First-principles data

Ba1 Si2 in P4_332, (111)-plane biaxial strain: +2%, cell clamped out of plane by PBEsol → lowest zone-center optical phonon frequency (negative if imaginary) 51.85 cm⁻¹
Cu1 La1 Se1 Te1 in R-3m by r2SCAN → lowest zone-center optical phonon frequency (negative if imaginary) 27.52 cm⁻¹
Ag1 Co1 Sn2 in P-3m1 by HSE06 → lowest zone-center optical phonon frequency (negative if imaginary) 103.3 cm⁻¹
MoW3 in Immm by HSE06 → lowest zone-center optical phonon frequency (negative if imaginary) 130.8 cm⁻¹
ordered CdS0.6Se0.2Te0.2 in R3m by Stillinger-Weber (force field) → lowest zone-center optical phonon frequency (negative if imaginary) 41.53 cm⁻¹
1T-PtS2, +2.25% [1-100]/[0001] shear strain by MACE-MPA-0+D3(BJ) (machine-learned potential) → lowest zone-center optical phonon frequency (negative if imaginary) 275.9 cm⁻¹
SnSTe in C2/m, +1.6% biaxial strain in the (100) plane, other dimensions held by rVV10 → lowest zone-center optical phonon frequency (negative if imaginary) 50.09 cm⁻¹
Be1 Cd1 S4 Zn2 in R3m by SevenNet-0 (machine-learned potential) → lowest zone-center optical phonon frequency (negative if imaginary) 46.33 cm⁻¹
In3AlSbAs3 in Pmm2, at 2 GPa by HSE06 → lowest zone-center optical phonon frequency (negative if imaginary) 45.05 cm⁻¹
ordered Mg0.5Cd0.5SiP2 in I-4, (001) biaxial strain, ε = -2.4% by PET-MAD-S 1.6 (machine-learned potential) → lowest zone-center optical phonon frequency (negative if imaginary) 87.92 cm⁻¹
Sc2 Si1 in P-3m1 by r²SCAN+D3(BJ) → lowest zone-center optical phonon frequency (negative if imaginary) 182.3 cm⁻¹
Cd5 Hg1 S3 Se3 in P3m1 by PET-OMat-S+D3(BJ) (machine-learned potential) → lowest zone-center optical phonon frequency (negative if imaginary) 18.76 cm⁻¹
ordered Mg0.25Zn0.75Se0.5S0.25Te0.25 in Cm by PBEsol → lowest zone-center optical phonon frequency (negative if imaginary) 63.03 cm⁻¹
ordered Mg0.4Zn0.6Se0.2Te0.8 in R3m by r2SCAN → lowest zone-center optical phonon frequency (negative if imaginary) 29.86 cm⁻¹, orientation-averaged phonon thermal conductivity at 300 K 10.56 W/m-K, κph(300 K) perpendicular to the c axis 12.24 W/m-K, average lattice thermal conductivity of the isotopically pure crystal at 300 K 11.00 W/m-K
Al1 C2 Pb1 Sc4 in P-6m2 by PBEsol → lowest zone-center optical phonon frequency (negative if imaginary) 56.45 cm⁻¹
Ga1 Ru2 V1 in P4/mmm by HSE06 → lowest zone-center optical phonon frequency (negative if imaginary) 137.1 cm⁻¹
La1 Pt1 Sn1 in P-6m2, (11-20) biaxial strain, ε = -3.6% by r2SCAN → lowest zone-center optical phonon frequency (negative if imaginary) 84.65 cm⁻¹
Ge1 Mg1 O6 Sc2 in R3 by r2SCAN → lowest zone-center optical phonon frequency (negative if imaginary) 207.8 cm⁻¹, average electronic part of the relative permittivity 3.983, directionally averaged long-wavelength refractive index 1.996, ne − no -0.052
Lu1 O1 P1 Zn1 in R-3m by r2SCAN → lowest zone-center optical phonon frequency (negative if imaginary) 80.95 cm⁻¹, average electronic part of the relative permittivity 7.779, directionally averaged long-wavelength refractive index 2.789
ε1-Cu3Ge in Pmmn by PBEsol → lowest zone-center optical phonon frequency (negative if imaginary) 104.7 cm⁻¹
MgHg2Be2Te5 in I-4m2 by PET-OMat-S (machine-learned potential) → lowest zone-center optical phonon frequency (negative if imaginary) 22.29 cm⁻¹
Co2FeAl in Fm-3m, -3.6% uniaxial strain along [001] by EAM (force field) → lowest zone-center optical phonon frequency (negative if imaginary) 194.4 cm⁻¹
Cd1 La1 Si1 in P6_3/mmc by PBEsol → lowest zone-center optical phonon frequency (negative if imaginary) 66.05 cm⁻¹
Cu1 Ge2 Zr1 in P4/nmm by PBEsol → lowest zone-center optical phonon frequency (negative if imaginary) 98.63 cm⁻¹
FrK2F3 in P-3m1 by PET-MAD-S 1.6 (machine-learned potential) → lowest zone-center optical phonon frequency (negative if imaginary) 45.73 cm⁻¹
Ag2 Ba1 Cd1 Zn1 in F222 by SevenNet-l3i5 (machine-learned potential) → lowest zone-center optical phonon frequency (negative if imaginary) 38.31 cm⁻¹
C4 Nb1 W3 in P-6m2 by PBEsol → lowest zone-center optical phonon frequency (negative if imaginary) 109.6 cm⁻¹, ρab (phonon-limited, 300 K) 17.52 μΩ cm, c-axis electron-phonon resistivity at 300 K 50.72 μΩ cm, total EPC strength λ 0.308, electron mean free path λ (300 K) 8.479 nm
N4 Nb2 Ta1 Ti1 in P4mm by PBEsol → lowest zone-center optical phonon frequency (negative if imaginary) 95.15 cm⁻¹
Mg2 Sc1 Sn1 in P4/mmm, under an applied pressure of 2 GPa by PET-OMAD-S (machine-learned potential) → lowest zone-center optical phonon frequency (negative if imaginary) 151.6 cm⁻¹
Br5 Ga1 Rb4 in I4, in the unit cell of K4GaBr5 by PBEsol → lowest zone-center optical phonon frequency (negative if imaginary) 32.83 cm⁻¹
ordered HfS1.5Se0.5 in Pm by rVV10 → lowest zone-center optical phonon frequency (negative if imaginary) 53.47 cm⁻¹
ordered InP0.8As0.2 in R3m by r2SCAN → lowest zone-center optical phonon frequency (negative if imaginary) 36.65 cm⁻¹, orientation-averaged phonon thermal conductivity at 300 K 33.47 W/m-K, κph(300 K) perpendicular to the c axis 36.58 W/m-K, average lattice thermal conductivity of the isotopically pure crystal at 300 K 33.62 W/m-K